Computed values

When tetragonal LaRhAgSn₂ (P4/nmm) is calculated with r2SCAN, the average La Bader charge is 1.58 e, the average Rh Bader charge is -1.16 e, the average Ag Bader charge is -0.44 e and the average Sn Bader charge is 0.01 e.